Formula	Space group	Theory	Result
tetragonal In₂PAs	P4̄m2	GFN1-xTB (tight binding)	unit cell volume 109.0 Å³; number of formula units Z 1
orthorhombic ZrGeSiN₄	Imma	PET-OMat-S (machine-learned potential)	unit cell volume 306.8 Å³; number of atoms in the cell 28
tetragonal AcOF	P4/nmm	DFT (r2SCAN)	unit cell volume (6 atoms) 107.7 Å³
triclinic Ag₃Au₂In intermetallic	P1	SevenNet-l3i5 (machine-learned potential)	unit cell volume (6 atoms) 112.0 Å³
orthorhombic Ir₇Pt intermetallic	Cmmm	GFN1-xTB (tight binding)	unit cell volume 249.9 Å³; number of formula units Z 2
orthorhombic CsGaSb₄ (cesium gallium antimonide)	Pnma	DFT (r2SCAN)	unit cell volume (Z = 4) 873.1 Å³
TaFePtNi	P4mm	DFT (PBE)	unit cell volume (4 atoms) 56.62 Å³
monoclinic BaCa₃O₄ (barium calcium oxide)	C2/m	DFT (PBEsol)	unit cell volume 246.8 Å³; number of atoms in the cell 16; volume per atom 15.42 Å³
trigonal Bi₂Sn₂Se₂S₃	P3̄m1	r²SCAN+rVV10	unit cell volume 237.2 Å³; number of formula units Z 1
TiCoSi	P-62m	DFT (PBE)	unit cell volume (Z = 3) 116.7 Å³
monoclinic PTeSe	C2/m	PET-OMAD-S (machine-learned potential)	unit cell volume 278.4 Å³; number of atoms in the cell 12
monoclinic Tl₂BaPuCl₈ (thallium barium plutonium chloride)	P2/m	r²SCAN+rVV10	unit cell volume 358.4 Å³; number of formula units Z 1
monoclinic Sr₃Nb₂As₄ (strontium niobium arsenide)	C2/c	DFT (r2SCAN)	unit cell volume 999.7 Å³; number of formula units Z 4
cubic Rb₂NaCrCl₆ (rubidium sodium chromium chloride)	Fm3̄m	hybrid DFT (HSE06)	unit cell volume 1068 Å³; number of atoms in the cell 40
rhombohedral W₃N₂ (tungsten nitride)	R3̄m	DFT (PBEsol)	unit cell volume (hexagonal axes, 15 atoms) 167.3 Å³
MnAu2Ga	Fm-3m	PET-OMat-S (machine-learned potential)	unit cell volume (Z = 4) 266.2 Å³
V6IrAs	Pm-3	DFT (r2SCAN)	unit cell volume (Z = 1) 106.7 Å³
wurtzite ZnSe	P6₃mc	PET-MAD-S 1.6 (machine-learned potential)	unit cell volume (Z = 2) 91.14 Å³
orthorhombic Sc₉Ni₅Ge₈ (scandium nickel germanide)	Immm	DFT (r2SCAN)	unit cell volume 742.7 Å³; number of atoms in the cell 44
hexagonal CdAu₂Ga intermetallic	P6₃/mmc	DFT (r2SCAN)	unit cell volume 150.3 Å³; number of atoms in the cell 8
tetragonal Hf₆Os₄Au₃ intermetallic	I4/mmm	DFT (r2SCAN)	unit cell volume 461.2 Å³; number of atoms in the cell 26
triclinic HgVO₃ (mercury vanadium oxide)	P1	r²SCAN+rVV10	unit cell volume (Z = 2) 140.4 Å³
orthorhombic La₆Al₂Sn intermetallic	Immm	DFT (r2SCAN)	unit cell volume 1196 Å³; number of atoms in the cell 36
Na7Lu8CuS16	Cm	hybrid DFT (HSE06)	unit cell volume 1392 Å³; number of atoms in the cell 64; volume per atom 21.75 Å³